Simulation summary

We ran r2SCAN meta-GGA on Cr3MnPd12 (P4/mmm) and found that its shortest Cr–Pd bond length is 2.75 Å, its Pd–Pd nearest-neighbor distance is 2.75 Å and its shortest Mn–Pd bond length is 2.76 Å.

When GeSi7 (P-43m) (at 600 K) is calculated with r2SCAN meta-GGA, the frequency at 50% cumulative lattice thermal conductivity is 81 cm-1 and the frequency at 90% cumulative lattice thermal conductivity is 209 cm-1.

We ran B1WC on Ag2MgSiTe4 (I-42m) (biaxial ε∥ = -2%, (100) plane) and found that its computed bandgap is 1.38 eV.

We ran HSE06 hybrid DFT on the (100) surface of BaRb2Se4Sn2 (C2/m) (8.1 Å thick) and found that its conduction band minimum below the vacuum level is 3.04 eV.

We ran r2SCAN+rVV10 on CuRbSe (P-6m2) and found that its shear elastic modulus is 25 GPa and its E is 63 GPa.

We ran r2SCAN+rVV10 on Er6I10Ir (P-1) and found that its shortest Er–Ir bond length is 2.61 Å and its shortest Er–I bond length is 2.98 Å.

We ran r2SCAN+SOC on Y4CoAu3 (P4/mmm) and found that its Co orbital moment for magnetization along the c axis is 0.066 Bohr magnetons and its orbital moment of Co for a-axis magnetisation is 0.073 Bohr magnetons.

We ran r2SCAN+rVV10 on As4MnS7 (C2/m) and found that its electron occupation of the 3d subshell per manganese atom is 5.3, its barycentre of the filled part of the Mn 3d band referenced to the valence band edge Ev is -2.83 eV, its electron occupation of the 4s subshell per arsenic atom is 1.9, its barycentre of the filled part of the As 4s band referenced to the valence band edge Ev is -10.49 eV, its electron occupation of the 4p subshell per arsenic atom is 2.6 and its electron occupation of the 3p subshell per sulfur atom is 4.5.